{"formula": "Y3(SeO3)4F", "sg": "P6_3", "xc": "r2SCAN", "remark": "without LO-TO splitting", "highest-frequency Γ mode without LO–TO splitting [cm^-1]": 888}
{"formula": "AgMg2InS4", "sg": "Cm", "xc": "r2SCAN", "remark": "without LO-TO splitting", "highest-frequency Γ mode without LO–TO splitting [cm^-1]": 379}
{"formula": "ZrVSb", "sg": "I4/mmm", "xc": "PBEsol", "remark": "without LO-TO splitting", "highest-frequency Γ mode without LO–TO splitting [cm^-1]": 292}
{"formula": "Rh2AgIn", "sg": "P4/mmm", "case": "on the lattice of Rh2ZnIn", "xc": "PET-OMat-S (machine-learned potential)", "remark": "without LO-TO splitting", "highest-frequency Γ mode without LO–TO splitting [cm^-1]": 216}